Calculations on As$_{\mathrm{Se}}$ (site 2 of 5) in trigonal Zr$_{2}$Sn$_{2}$S$_{3}$Se$_{5}$ (P3m1) (substituted fraction x = 1/20) with optB86b-vdW (remark: doubtful: it includes the strain energy of another functional's geometry) yield a substitution energy E$_{sub}$ of 1.91 eV.

With r2SCAN, we obtain for tetragonal Sr$_{2}$Cu$_{4}$AlGe$_{3}$ (P$\bar{4}$m2) a Sr 4d PDOS at E$_{F}$ (states/eV/Sr atom) of 0.42, a Cu 3d PDOS at E$_{F}$ (states/eV/Cu atom) of 0.15, an Al 3p PDOS at E$_{F}$ (states/eV/Al atom) of 0.43, a Ge 4s PDOS at E$_{F}$ (states/eV/Ge atom) of 0.042 and a Ge 4p PDOS at E$_{F}$ (states/eV/Ge atom) of 0.54.

Calculations on hexagonal TiNiIr (P6$_{3}$/mmc) with r2SCAN yield an absorptive part of the interband relative permittivity at 3 eV of 29 and an absorptive part of the interband relative permittivity at 5 eV of 9.3.

Calculations on tetragonal AmCo$_{2}$ (I4$_{1}$/amd) with r2SCAN yield a max. atomic moment of 6.39 μ_B, a magnetisation μ$_{0M}$ of 1.01 T, an absolute DOS spin polarization at E$_{F}$ of 86 % and a FM stabilisation energy against the most favourable competing order of 83 meV per magnetic atom.

With r2SCAN+D3(BJ)-ATM, we obtain for monoclinic copper germanium sulfide (biaxially strained by +0.75% in the (001) plane) an average volume per atom of 18.2 Å³ per atom.

With SCAN, we obtain for a two-dimensional crystal of hafnium disulphide (HfS$_{2}$) an E$_{vac}$ − E$_{CBM}$ of 5.08 eV.

Calculations on tetragonal TiPt$_{5}$Zn$_{2}$ (I4/mmm) with r2SCAN yield a wavelength of the reflectance dip of 450 nm and a reflectance at the dip of 60 %.

Calculations on V$_{\mathrm{O}}$ in A-type lanthana with HSE06 (remark: shallow levels aren't counted) yield a highest stable charge state of 2 e and a minimum stable defect charge q of -2 e.

With r2SCAN, we obtain for Ba2ScPuO6 (Fm-3m) an absolute value of the spin moment μ$_{S}$ at the Pu site (SOC included) of 2.61 μ_B and a net spin moment μ$_{S}$ from a spin-orbit calculation of 2.86 μB per formula unit.

Calculations on Al$_{\mathrm{Zn}}$ in hexagonal zinc(II) oxide (ZnO) (P6$_{3}$mc) (2b site at fractional coordinates 1/3, 2/3, 0.17, optimal growth conditions for forming this defect) with r2SCAN with HSE06 band edges (remark: further charges may be stable) yield a defect formation energy at mid-gap of -1.06 eV.

With r2SCAN, we obtain for hexagonal SrAlGe (P$\bar{6}$m2) a maximum phonon wavenumber of 360 cm⁻¹.

Calculations on tetragonal Na$_{3}$MoO$_{4}$ (I$\bar{4}$2m) (lattice fixed to that of Na$_{3}$CrO$_{4}$) with r2SCAN yield a computed band-gap energy of 0.58 eV.